Compound	Symmetry	Theory	Result
Cu2CdSnSeTe3	Cm, No. 8	HISS	unit cell volume (Z = 2) 458.3 Å³
Y2Sc2In2O	I4/mmm, No. 139	r²SCAN	unit cell volume (Z = 2) 313.6 Å³; volume per atom 22.40 Å³
MgCdS2	P3m1, No. 156	r²SCAN	unit cell volume 96.14 Å³; number of formula units Z 1
SnP	I4mm, No. 107	r²SCAN	unit cell volume 89.60 Å³; number of formula units Z 2
TaW2MoCo2	Fmm2	rVV10	cell volume V (Z = 4) 354.3 Å³
Hf7TcO16	Fm-3m, No. 225	r2SCAN0	cell volume 1007 Å³; number of atoms in the cell 96
Sr2ZnRuO6	I4/m, No. 87	r²SCAN	unit cell volume 244.2 Å³; number of formula units Z 2; volume per atom 12.21 Å³
CsCl-type CoSi	Pm-3m, No. 221	GGA-PBEsol	unit cell volume 20.87 Å³; number of atoms in the cell 2; volume per atom 10.43 Å³
Sb8Se3	R-3m, No. 166	r2SCAN+D4	unit cell volume (hexagonal axes, 33 atoms) 970.9 Å³
La2Ir	P-3m1, No. 164	r²SCAN	unit-cell volume (3 atoms) 106.6 Å³; volume per atom 35.54 Å³
RbIBr2	R-3m, No. 166	HSE	unit-cell volume (hexagonal axes) 668.2 Å³; number of formula units Z 3; volume per atom 55.68 Å³
spinel ZnGa2O4	Fd-3m, No. 227	PBEsol+D3	cell volume V 580.6 Å³; number of formula units Z 8